First-principles data

1. TiMo2AlN4 (No. 156): r2SCAN+SOC cell volume 92.90 Å³, number of atoms in the cell 8
2. GeSi2O6 (No. 5): PET-OMAD-S (machine-learned potential) volume of the conventional unit cell (18 atoms) 235.7 Å³, volume per atom 13.09 Å³
3. Y5Zn (No. 123): r2SCAN unit cell volume (6 atoms) 179.3 Å³
4. RbLi2As (No. 166): PBEsol cell volume V (hexagonal axes) 298.8 Å³, number of atoms in the cell 12, volume per atom 24.90 Å³
5. rock-salt CaS (Fm-3m): PBEsol unit cell volume 181.0 Å³, number of atoms in the cell 8
6. K4Au4Se2TeS (No. 44): vdW-DF3-opt1 (remark: doubtful: it relaxed to a cell whose proportions differ from the given one's by over 8%) volume of the unit cell (24 atoms) 690.5 Å³, volume per atom 28.77 Å³
7. InGaSeTe (R3m): PBE+D3(BJ) volume of the conventional unit cell (hexagonal axes) 355.2 Å³, number of formula units Z 3
8. In4O4SeS (No. 187): PBEsol cell volume V (Z = 1) 151.2 Å³
9. La4SbP2S (No. 10): PET-OMAD-S (machine-learned potential) cell volume V 225.4 Å³, number of atoms in the cell 8
10. TlAuI2 (No. 166): r2SCAN+rVV10 unit-cell volume (hexagonal axes) 423.5 Å³, number of formula units Z 3
11. tetragonal tungsten disilicide: PET-OMAD-S (machine-learned potential) conventional cell volume 80.26 Å³, number of formula units Z 2
12. CuMg2Ta2O8 (No. 15): r2SCAN+U conventional cell volume 577.2 Å³, number of formula units Z 4
13. alpha-gadolinium: HSE06+D3 unit-cell volume (2 atoms) 63.64 Å³
14. Mg3BN3 (P63/mmc): LDA unit-cell volume (14 atoms) 167.9 Å³
15. ZrAu3 (I4/mmm): HSE06 unit cell volume (Z = 2) 146.2 Å³, volume per atom 18.28 Å³
16. IrSb2 (No. 225): r2SCAN+rVV10 unit cell volume 266.1 Å³, number of formula units Z 4, volume per atom 22.18 Å³
17. ThFe2As2 (I4/mmm): r2SCAN unit cell volume (10 atoms) 182.5 Å³, volume per atom 18.25 Å³
18. Ni7Si4 (No. 187): PBE volume of the conventional unit cell 127.2 Å³, number of formula units Z 1
19. SiGe (No. 51): mBEEF volume of the conventional unit cell 84.39 Å³, number of formula units Z 2
20. Mg2ZnBN3 (No. 194): rSCAN volume of the conventional unit cell (Z = 2) 168.3 Å³
21. HfZrO4 (P21/c): PBEsol unit-cell volume (12 atoms) 150.4 Å³
22. VIr2Zn (No. 123): SCAN+rVV10 unit cell volume (4 atoms) 53.01 Å³, volume per atom 13.25 Å³
23. orthorhombic NaO4Cl (No. 63): PBEsol unit cell volume (Z = 4) 328.5 Å³
24. Ca4Ir2O9 (C2/m): r2SCAN unit cell volume 788.4 Å³, number of atoms in the cell 60, volume per atom 13.14 Å³